Calculated properties

Compound; Space group; Theory; Result
TiCo₆Al₅; Cmmm; DFT-r2SCAN; "elastic stiffness constant C44 138 GPa; elastic stiffness constant C55 142 GPa; elastic stiffness constant C66 82.5 GPa"
PtSTe/PtS₂ vdW heterojunction; -; r²SCAN+rVV10 with HSE06 band edges; conduction-band edge of the top layer above that of the bottom layer 0.260 eV